Simulation summary

Task: estimate the r²SCAN result for monoclinic Ag3(AsF6)Cl2 (C2/m, #12).
Answer: hull distance 1 meV atom⁻¹, E_coh per atom 3.21 eV atom⁻¹ and ρ_calc 4.68 g/cm³

Q: What does r²SCAN give for orthorhombic Ba2Ta2TeO10 (Pbca, #61)?
A: The hull distance is 0.0 meV atom⁻¹, the E_coh per atom is 6.15 eV atom⁻¹, the ρ_calc is 6.78 g/cm³ and the spin-orbit-corrected formation energy per atom is -2.764 eV atom⁻¹.

Task: estimate the r²SCAN result for hexagonal SrO (P63/mmc, #194).
Answer: hull distance 91 meV atom⁻¹, E_coh per atom 5.20 eV atom⁻¹ and ρ_calc 5.09 g/cm³
As measured, SrO (Fm-3m) has a cohesive energy of 240 kcal/mol, or 5.2 eV per atom and a density of 5.009 g/cm³ (298 K).

Task: estimate the r²SCAN+rVV10 result for orthorhombic TlCdBrCl2 (Cmcm, #63).
Answer: hull distance 84 meV atom⁻¹, E_coh per atom 2.74 eV atom⁻¹, ρ_calc 5.32 g/cm³ and spin-orbit-corrected formation energy per atom -1.141 eV atom⁻¹

Q: What does r²SCAN+U give for rhombohedral CsFe(SeO3)(SeO4) (R32, #155)?
A: The hull distance is 0.0 meV atom⁻¹ and the ρ_calc is 4.03 g/cm³.

Task: estimate the r²SCAN result for monoclinic BaMg2Al2N4 (Cm, #8).
Answer: hull distance 6 meV atom⁻¹, E_coh per atom 4.74 eV atom⁻¹ and ρ_calc 4.25 g/cm³

Q: What does r²SCAN+rVV10 give for monoclinic CaPtCl6 (C2/c, #15)?
A: The hull distance is 0.0 meV atom⁻¹, the E_coh per atom is 3.50 eV atom⁻¹, the ρ_calc is 3.88 g/cm³ and the spin-orbit-corrected formation energy per atom is -1.482 eV atom⁻¹.

Q: What does r²SCAN+rVV10 give for monoclinic Bi2InS4F (C2/m, #12)?
A: The hull distance is 65 meV atom⁻¹, the E_coh per atom is 3.48 eV atom⁻¹, the ρ_calc is 6.60 g/cm³ and the spin-orbit-corrected formation energy per atom is -0.778 eV atom⁻¹.

Q: What does r²SCAN+rVV10 give for monoclinic C11H8BrHgI2N3O (C2/m, #12)?
A: The hull distance is 264 meV atom⁻¹, the E_coh per atom is 4.75 eV atom⁻¹, the ρ_calc is 3.17 g/cm³ and the spin-orbit-corrected formation energy per atom is -0.083 eV atom⁻¹.

Q: What does r²SCAN give for monoclinic Na3B5O8S (P21/c, #14)?
A: The hull distance is 3 meV atom⁻¹, the E_coh per atom is 5.87 eV atom⁻¹ and the ρ_calc is 2.41 g/cm³.

Q: What does r²SCAN give for K2Sn(AsO4)2 (P-3)?
A: The hull distance is 0.0 meV atom⁻¹, the E_coh per atom is 4.31 eV atom⁻¹, the ρ_calc is 3.69 g/cm³ and the spin-orbit-corrected formation energy per atom is -1.739 eV atom⁻¹.

Q: What does r²SCAN+rVV10 give for monoclinic NaTlS3 (Cm, #8)?
A: The hull distance is 53 meV atom⁻¹, the E_coh per atom is 3.05 eV atom⁻¹, the ρ_calc is 4.26 g/cm³ and the spin-orbit-corrected formation energy per atom is -0.483 eV atom⁻¹.

Task: estimate the r²SCAN result for monoclinic Cs2Li2CeO4 (C2/m, #12).
Answer: hull distance 0.0 meV atom⁻¹, E_coh per atom 4.57 eV atom⁻¹ and ρ_calc 5.35 g/cm³

Task: estimate the r²SCAN+rVV10 result for PtGeS3 (C2/m).
Answer: hull distance 52 meV atom⁻¹, E_coh per atom 4.32 eV atom⁻¹, ρ_calc 5.60 g/cm³ and spin-orbit-corrected formation energy per atom -0.429 eV atom⁻¹

Task: estimate the r²SCAN result for monoclinic AuAlS2 (Cc, #9).
Answer: hull distance 70 meV atom⁻¹, E_coh per atom 4.02 eV atom⁻¹, ρ_calc 5.48 g/cm³ and spin-orbit-corrected formation energy per atom -0.777 eV atom⁻¹

Q: What does r²SCAN give for monoclinic Mg2ZnS3 (Cc, #9)?
A: The hull distance is 31 meV atom⁻¹, the E_coh per atom is 3.71 eV atom⁻¹ and the ρ_calc is 2.69 g/cm³.

Task: estimate the r²SCAN+rVV10 result for cubic Cs2SrMgI6 (Fm-3m, #225).
Answer: hull distance 40 meV atom⁻¹, E_coh per atom 3.06 eV atom⁻¹, ρ_calc 4.24 g/cm³ and spin-orbit-corrected formation energy per atom -1.638 eV atom⁻¹

Q: What does r²SCAN give for monoclinic Ba4La2RuSbO12 (C2/m, #12)?
A: The hull distance is 0.0 meV atom⁻¹, the E_coh per atom is 5.71 eV atom⁻¹, the ρ_calc is 6.48 g/cm³ and the spin-orbit-corrected formation energy per atom is -2.757 eV atom⁻¹.

Task: estimate the r²SCAN result for monoclinic AgAlP2O7 (P21/c, #14).
Answer: hull distance 0.0 meV atom⁻¹, E_coh per atom 5.38 eV atom⁻¹ and ρ_calc 4.19 g/cm³

Task: estimate the r²SCAN result for tetragonal Pr2MoO6 (I41/acd, #142) (remark: 4f levels left out).
Answer: hull distance 0.0 meV atom⁻¹ and ρ_calc 5.97 g/cm³

Q: What does r²SCAN give for rhombohedral Ba3La4O9 (R3, #146)?
A: The hull distance is 55 meV atom⁻¹, the E_coh per atom is 6.26 eV atom⁻¹ and the ρ_calc is 5.83 g/cm³.

Task: estimate the r²SCAN+U result for trigonal PbFePuO6 (P-31c, #163).
Answer: hull distance 86 meV atom⁻¹, ρ_calc 7.57 g/cm³ and spin-orbit-corrected formation energy per atom -2.000 eV atom⁻¹

Q: What does r²SCAN+rVV10 give for Cs3Ca2Br3Cl4 (Immm)?
A: The hull distance is 31 meV atom⁻¹, the E_coh per atom is 3.81 eV atom⁻¹ and the ρ_calc is 3.34 g/cm³.

Q: What does r²SCAN+rVV10 give for triclinic CdB3O3(OH)5·H2O (P-1, #2)?
A: The hull distance is 1 meV atom⁻¹, the E_coh per atom is 4.82 eV atom⁻¹ and the ρ_calc is 2.99 g/cm³.

Q: What does r²SCAN+rVV10 give for K2MgSnTe4 (I-42m)?
A: The hull distance is 0.0 meV atom⁻¹, the E_coh per atom is 3.06 eV atom⁻¹, the ρ_calc is 4.50 g/cm³ and the spin-orbit-corrected formation energy per atom is -0.907 eV atom⁻¹.

Task: estimate the r²SCAN+rVV10 result for monoclinic C8H8Cl2N2 (P21/c, #14).
Answer: hull distance 248 meV atom⁻¹, E_coh per atom 4.80 eV atom⁻¹ and ρ_calc 1.54 g/cm³

Q: What does r²SCAN give for Li4Sc3PuSe8 (R-3m)?
A: The hull distance is 15 meV atom⁻¹, the E_coh per atom is 4.41 eV atom⁻¹, the ρ_calc is 4.99 g/cm³ and the spin-orbit-corrected formation energy per atom is -1.793 eV atom⁻¹.

Q: What does r²SCAN give for triclinic Ca2Zn7F18 (P-1, #2)?
A: The hull distance is 61 meV atom⁻¹, the E_coh per atom is 4.02 eV atom⁻¹ and the ρ_calc is 4.52 g/cm³.

Q: What does r²SCAN give for monoclinic Ga3Pu(BO3)4 (C2, #5)?
A: The hull distance is 9 meV atom⁻¹, the E_coh per atom is 6.07 eV atom⁻¹ and the ρ_calc is 5.84 g/cm³.

Q: What does r²SCAN+rVV10 give for CsTlSiSe3 (P-1)?
A: The hull distance is 0.0 meV atom⁻¹, the E_coh per atom is 3.56 eV atom⁻¹, the ρ_calc is 5.13 g/cm³ and the spin-orbit-corrected formation energy per atom is -0.857 eV atom⁻¹.

Q: What does r²SCAN give for Nd6TcO12 (R-3) (remark: 4f levels left out)?
A: The hull distance is 0.0 meV atom⁻¹, the ρ_calc is 6.67 g/cm³ and the net magnetic moment excluding 4f moments is 1 μB per formula unit.

Q: What does r²SCAN+rVV10 give for monoclinic Rb3Y2PuSe6 (C2/m, #12)?
A: The hull distance is 0.0 meV atom⁻¹, the E_coh per atom is 4.56 eV atom⁻¹, the ρ_calc is 5.19 g/cm³ and the spin-orbit-corrected formation energy per atom is -1.961 eV atom⁻¹.